Calculated properties

GW (G₀W₀@PBEsol) gives Be2Cd3SSe4 [No. 119] a computed minimum direct band gap of 1.815 eV.
DFT-HSE06 predicts that β-B2O3 [No. 36] has a computed minimum direct band gap of 10.89 eV.